DFT results

Task: estimate the DFT (r2SCAN) result for CuAgF$_4$ in #15.
Answer: m$_h$* (6° from c*) 4.1 m₀, m$_h$ at 6° to [100] 9.0 m₀ and m*$_h$,b 10 m₀

Q: What does r2SCAN+rVV10 give for K2Mg2BiSb in P4mm?
A: The ab-plane hole mass is 0.38 m₀.

Q: What does DFT (r2SCAN) give for AlCuGeSe$_4$ in #82?
A: The ab-plane hole mass is 0.83 m₀ and the c-axis hole mass m$_h$,c is 1.2 m₀.

Q: What does DFT (r2SCAN) give for TiZr$_4$Pb$_5$O$_{15}$ in #1?
A: The m* of holes at 12° from the normal to (100) is 0.68 m₀, the effective mass of holes at 9° to the b-axis is 1.3 m₀ and the m$_h$* (18° from c*) is 1.7 m₀.

Task: estimate the DFT (r2SCAN) result for NaSm(SeO3)(SeO4) in P21/c.
Answer: m*$_h$,b 3.7 m₀ and c-axis hole mass m$_h$,c 4.1 m₀

Q: What does DFT (r2SCAN) give for CaMo2O7 in P21?
A: The m*$_h$,b is 44 m₀.

Task: estimate the r2SCAN+rVV10 result for α-TeI in #2.
Answer: m$_h$ at 7° to [001] 0.91 m₀, effective mass of holes at 8° to the b-axis 2.1 m₀ and m* of holes at 3° from the normal to (100) 26 m₀

Task: estimate the DFT (r2SCAN) result for CsLiLa2O4 in Cmcm.
Answer: c-axis hole mass m$_h$,c 3.0 m₀, m*$_h$,b 7.0 m₀ and hole effective mass along the a axis 9.9 m₀

Task: estimate the DFT (r2SCAN) result for K3Mg2PdF9 in P-3m1.
Answer: ab-plane hole mass 5.1 m₀

Q: What does r2SCAN+U give for LaAcCr2O8 in I-4m2?
A: The ab-plane hole mass is 4.3 m₀ and the c-axis hole mass m$_h$,c is 4.8 m₀.

Q: What does r2SCAN+rVV10 give for PrKSiSe$_4$ in #4?
A: The m*$_h$,b is 0.29 m₀, the m* of holes at 5° from the normal to (100) is 6.2 m₀ and the m$_h$ at 5° to [001] is 17 m₀.

Q: What does r2SCAN+rVV10 give for GeClF in P1?
A: The effective mass of holes at 19° to the b-axis is 1.2 m₀, the effective mass of holes at an angle of 18° to [10$\bar{1}$] is 3.2 m₀ and the m* of holes at 22° from the normal to (100) is 11 m₀.

Task: estimate the DFT (r2SCAN) result for PdSi3P2 in P1.
Answer: effective mass of holes at an angle of 18° to [101] 0.17 m₀, effective mass of holes at an angle of 20° to [1$\bar{1}$0] 0.48 m₀ and effective mass of holes at an angle of 16° to [11$\bar{1}$] 0.86 m₀

Task: estimate the r2SCAN+rVV10 result for C20H15AuN2Sn in C2/c.
Answer: m*$_h$,b 2.9 m₀, effective mass of holes at an angle of 21° to [10$\bar{1}$] 13 m₀ and effective mass of holes at an angle of 17° to [101] 20 m₀

Task: estimate the DFT (r2SCAN) result for Bi2ScAlO6 in P21/c.
Answer: m$_h$* (7° from c*) 0.85 m₀, m*$_h$,b 1.7 m₀ and m$_h$ at 7° to [100] 2.1 m₀

Q: What does r2SCAN+rVV10 give for URbI$_4$ in #12?
A: The m*$_h$,b is 3.6 m₀.

Task: estimate the r2SCAN+rVV10 result for AcDy$_2$Na$_3$Te$_6$ in #12.
Answer: m$_h$ at 3° to [100] 0.63 m₀, m*$_h$,b 0.69 m₀ and m$_h$* (3° from c*) 1.2 m₀

Task: estimate the r2SCAN+U result for V4O5(PO4)2 in P1.
Answer: effective mass of holes at 12° to the b-axis 6.3 m₀, effective mass of holes at an angle of 31° to [1$\bar{1}$1] 9.6 m₀ and effective mass of holes at an angle of 3° to [10$\bar{1}$] 21 m₀

Task: estimate the DFT (r2SCAN) result for YDySm$_2$N$_4$ in #10.
Answer: m*$_h$,b 0.47 m₀, m* of holes at 2° from the normal to (100) 0.50 m₀ and m$_h$ at 2° to [001] 0.51 m₀

Task: estimate the r2SCAN+rVV10 result for K3Na2TlBr6 in C2/m.
Answer: m$_h$ at 4° to [001] 1.1 m₀, m*$_h$,b 4.0 m₀ and m* of holes at 4° from the normal to (100) 21 m₀

Q: What does r2SCAN+U give for FeBa$_2$TeO$_6$ in #139?
A: The ab-plane hole mass is 2.3 m₀.

Q: What does DFT (r2SCAN) give for InTlNa$_2$F$_6$ in #146?
A: The ab-plane hole mass is 3.9 m₀ and the c-axis hole mass m$_h$,c is 4.6 m₀.

Q: What does r2SCAN+rVV10 give for ScSr$_2$O$_3$I in #129?
A: The ab-plane hole mass is 0.76 m₀.

Q: What does DFT (r2SCAN) give for TcAgSr$_2$O$_6$ in #14?
A: The m$_h$* (10° from c*) is 0.37 m₀, the m*$_h$,b is 1.4 m₀ and the m$_h$ at 10° to [100] is 2.5 m₀.

Q: What does DFT (r2SCAN) give for OsLi$_3$O$_4$ in #13?
A: The m* of holes at 14° from the normal to (100) is 7.7 m₀, the m$_h$ at 14° to [001] is 10 m₀ and the m*$_h$,b is 22 m₀.

Q: What does r2SCAN+rVV10 give for YAlSe3 in Cm?
A: The m* of holes at 4° from the normal to (100) is 0.33 m₀, the m$_h$ at 4° to [001] is 3.2 m₀ and the m*$_h$,b is 4.2 m₀.

Q: What does r2SCAN+rVV10 give for Si$_3$CCl$_8$ in #2?
A: The effective mass of holes at an angle of 5° to [111] is 5.2 m₀, the m$_h$ at 19° to [100] is 9.0 m₀ and the effective mass of holes at an angle of 11° to [01$\bar{1}$] is 42 m₀.

Task: estimate the r2SCAN+rVV10 result for KAgZnS2 in Cmme.
Answer: hole effective mass along the a axis 0.30 m₀, c-axis hole mass m$_h$,c 1.5 m₀ and m*$_h$,b 1.9 m₀

Task: estimate the r2SCAN+rVV10 result for Na2In2SeS3 in C2.
Answer: m* of holes at 6° from the normal to (100) 0.50 m₀, m*$_h$,b 1.4 m₀ and m$_h$ at 6° to [001] 1.4 m₀

Q: What does r2SCAN+rVV10 give for Ba2CeZnS5 in Cmc21?
A: The c-axis hole mass m$_h$,c is 0.78 m₀, the hole effective mass along the a axis is 1.1 m₀ and the m*$_h$,b is 26 m₀.

Task: estimate the r2SCAN+rVV10 result for C$_{13}$H$_{13}$CuN$_3$O$_3$ in #4.
Answer: hole effective mass along the a axis 1.8 m₀ and m*$_h$,b 2.6 m₀

Q: What does DFT (r2SCAN) give for NiBaC$_2$ in #38?
A: The c-axis hole mass m$_h$,c is 0.79 m₀, the hole effective mass along the a axis is 3.4 m₀ and the m*$_h$,b is 4.7 m₀.